Computed values

r2SCAN meta-GGA run on CaBi2GaO6 [R3] finished: N_V (300 K) = 8.8e+20 cm⁻³, energy separation to the next valence band of the same spin = 0.34 eV, magnitude of the VBM offset between spin channels = 0.27 eV
r2SCAN meta-GGA run on FrOCN [Ima2, no. 46] finished: Pugh ratio (K/G) = 2.67, longitudinal wave velocity = 2.36 km s⁻¹, transverse elastic wave velocity v_t = 1.18 km s⁻¹, average acoustic velocity = 1.32 km s⁻¹, characteristic Debye temperature Θ = 139 K, κ_min = 0.33 W/m·K
r2SCAN meta-GGA run on Sc₂CoSi₂ [C2/m, no. 12] finished: vibrational Helmholtz energy A_vib at 50 K = 46 meV atom⁻¹, vibrational Helmholtz energy A_vib at 100 K = 44 meV atom⁻¹, vibrational Helmholtz energy A_vib at 200 K = 34 meV atom⁻¹, vibrational Helmholtz energy A_vib at 298 K = 13 meV atom⁻¹, vibrational Helmholtz energy A_vib at 600 K = -89 meV atom⁻¹, vibrational Helmholtz energy A_vib at 1000 K = -284 meV atom⁻¹
r2SCAN meta-GGA run on EuSbF₈ [P2₁/m, no. 11] finished: computed bandgap energy = 0.8 eV